{"compound": "Ho3Ir", "space_group": "Pnma", "method": "r²SCAN", "holmium 5d density of states at the Fermi energy per eV per holmium atom": 0.90, "iridium 5d density of states at the Fermi energy per eV per iridium atom": 0.24}
{"compound": "C₁₃H₁₄O₄", "space_group": "P1̄, No. 2", "method": "r²SCAN", "r2SCAN band gap without spin-orbit coupling [eV]": 4.69}
{"compound": "Ag₃NSeO₃", "space_group": "R3c, No. 161", "system": "C on the O site, in equilibrium with the competing phases the host would decompose into", "method": "r²SCAN with HSE06 band edges", "energy of defect formation with the Fermi level at the gap centre [eV]": 3.97}
{"compound": "ordered Ba₀.₅Sr₀.₅CuO₂", "space_group": "Amm2, No. 38", "method": "r²SCAN+U", "E_above_hull [meV atom⁻¹]": 21, "ρ_calc [g/cm³]": 5.59}
{"compound": "ZrSiSe/single-layer antimonene", "method": "r²SCAN+rVV10 with HSE06 band edges", "remark": "this method failed a lab check: a barrier's change between two contacts, against spectra", "electron injection barrier [eV]": 1.43, "hole injection barrier [eV]": 0.0373}
{"compound": "Ti₂Sc₄Ge₃C₃", "space_group": "C2/c, No. 15", "method": "r²SCAN", "Fermi-level density of states [per eV per atom]": 0.41}
{"compound": "Ga₄Ag₂Ca₃", "space_group": "C2/m, No. 12", "method": "r²SCAN", "elastic constant C44 [GPa]": 39.5, "elastic constant C55 [GPa]": 31.6, "elastic constant C66 [GPa]": 39.2, "elastic constant C15 [GPa]": -13.0, "elastic constant C25 [GPa]": -4.8, "elastic constant C35 [GPa]": -15.0}
{"compound": "CsK2F3", "space_group": "P-3m1", "method": "r²SCAN", "volume [A^3/atom]": 21.4}
{"compound": "ordered Cd₀.₇₅Zn₀.₂₅Br₂", "space_group": "R3̄m, No. 166", "method": "r²SCAN+rVV10", "mean Cd Bader volume [Å3]": 16.7, "mean Zn Bader volume [Å3]": 11.7, "mean Br Bader volume [Å3]": 34.0}
{"compound": "TlIO3", "space_group": "R3m", "system": "electrons", "method": "HSE06 + SOC", "Seebeck coefficient at 900 K and a carrier concentration of 1e+18 cm⁻³ [μV K⁻¹]": -556, "Seebeck coefficient at 900 K and a carrier concentration of 1e+19 cm⁻³ [μV K⁻¹]": -360, "Seebeck coefficient at 900 K and a carrier concentration of 1e+20 cm⁻³ [μV K⁻¹]": -178}
{"compound": "ZnYAsO", "space_group": "P4/nmm, No. 129", "system": "calculated at 300 K", "method": "r²SCAN", "wavenumber below which modes carry 50% of the heat in a polycrystal with 100 nm grains [cm^-1]": 88, "wavenumber below which modes carry 90% of the heat in a polycrystal with 100 nm grains [cm^-1]": 419}
{"compound": "Ag₃P₁₁", "space_group": "Cm, No. 8", "system": "(111̄)-oriented surface, terminated by a half layer of Ag, with AgP beneath, from the bulk band edges", "method": "HSE", "surface ionisation energy [eV]": 5.14}